Within r2SCAN meta-GGA, Ba2PaPuO6 in P21/c is found to have a site moments (Pa) of 0.04 μB and a site moments (Pu) of 4.34 μB.

Within r2SCAN meta-GGA, SnRhCoHf in F-43m, cubic is found to have a site moments (Co) of 1.65 μB, a site moments (Rh) of 0.41 μB and a site moments (Sn) of 0.04 μB.

Within r2SCAN meta-GGA, LaYGaAl in Amm2 is found to have a site moments (La) of 0.06 μB and a site moments (Y) of 0.08 μB.

Within r2SCAN+rVV10, EuOBr in P4/nmm, tetragonal is found to have a site moments (Eu) of 5.99 μB, a site moments (O) of -0.16 μB and a site moments (Br) of -0.03 μB.

Within r2SCAN meta-GGA, NiSc2 in C2/m, monoclinic is found to have a site moments (Ni) of 0.05 μB.

Within r2SCAN meta-GGA, AmAl2LaO6 in Imm2, orthorhombic is found to have a site moments (Am) of 5.53 μB.

Cu2Pd6Fe3 in C2/m, monoclinic was studied in r2SCAN meta-GGA, where its site moments (Cu) equals 0.06 μB.

GaCu2BaSe4 in I-42m, tetragonal was studied in r2SCAN meta-GGA, where its site moments (Cu) equals 0.05 μB.

Mn2TiHf in P4/mmm, tetragonal was studied in r2SCAN meta-GGA, where its site moments (Hf) equals -0.50 μB, its site moments (Ti) equals -1.10 μB and its site moments (Mn) equals 3.11 μB.

V2NpKO8 in C2/m, monoclinic was studied in r2SCAN meta-GGA, where its site moments (Np) equals 1.77 μB.

Pt5Rh2Fe5 in C2/m, monoclinic was studied in r2SCAN meta-GGA, where its site moments (Rh) equals 0.59 μB.

PtNi14Cr in P4/mmm, tetragonal was studied in r2SCAN meta-GGA, where its site moments (Cr) equals 2.89 μB and its site moments (Pt) equals 0.40 μB.

Within r2SCAN meta-GGA, Al2PtCo in P4/mmm, tetragonal is found to have a site moments (Co) of 1.02 μB and a site moments (Pt) of 0.05 μB.

Zn3AuCo2 in Cmmm, orthorhombic was studied in r2SCAN meta-GGA, where its site moments (Co) equals 1.64 μB.

Ti3SIBr6 in P3m1, trigonal was studied in r2SCAN+U+rVV10, where its site moments (Ti) equals 0.85 μB and its site moments (S) equals -0.03 μB.

Within r2SCAN+rVV10, RuZnRbCl6 in P312, trigonal is found to have a site moments (Ru) of 0.72 μB and a site moments (Cl) of 0.02 μB.

AgAs2F12 in P-1, triclinic was studied in r2SCAN+rVV10, where its site moments (Ag) equals 0.61 μB.

Within r2SCAN meta-GGA, Y3Rh8Pd in R3m is found to have a site moments (Pd) of 0.08 μB.

Within r2SCAN+rVV10, NpZnKSe3 in Cmcm, orthorhombic is found to have a site moments (Np) of 3.74 μB.

Within r2SCAN+U, PuMnCa2O6 in R-3, rhombohedral is found to have a site moments (Mn) of 2.89 μB, a site moments (Pu) of 3.40 μB and a site moments (O) of -0.05 μB.

Ti2Cr4Cu3Se12 in C2/c, monoclinic was studied in r2SCAN meta-GGA, where its site moments (Ti) equals 0.08 μB.

Within r2SCAN meta-GGA, V2GdCs3O8 in P-3m1, trigonal is found to have a site moments (Gd) of 6.86 μB.

ScPuCl5 in C2/c was studied in r2SCAN+rVV10, where its site moments (Sc) equals 0.20 μB and its site moments (Pu) equals 5.26 μB.

RhCs2Br2F4 in I4/mmm, tetragonal was studied in r2SCAN+rVV10, where its site moments (Rh) equals 0.61 μB and its site moments (F) equals 0.06 μB.